TiW<sub>4</sub>C<sub>5</sub> in P6<sub>3</sub>/mmc, hexagonal by r2SCAN meta-GGA → density 13.62 g/cm³, energy above competing phases -4 meV/atom, cohesive energy 7.82 eV/atom, states at Fermi level 0.12 per eV per atom
Fr<sub>4</sub>Mg<sub>2</sub>SeS<sub>3</sub> in Cm, monoclinic by LC-ωPBE (remark: doubtful: it includes the strain energy of another functional's geometry) → energy of mixing from Fr2MgS2 and Fr2MgSe2 in the Ibam structure 1.350 meV/atom